First-principles data

According to DFT (PBEsol), CuAu-ordered GaAlAs2 (space group P-4m2) (at 8 GPa) (remark: doubtful: two programs disagree under PBEsol) has a lattice thermal conductivity in the c direction at 300 K of 32.84 W/mK. Experiment gives Al0.5Ga0.5As (alloy, F-43m) at ambient pressure a thermal conductivity of 11 W/(m K) (alloy). At the DFT (PBEsol) level, HgGa4As4S (space group R3m, #160) (remark: doubtful) shows a lattice thermal conductivity in the c direction at 300 K of 2.006 W/mK.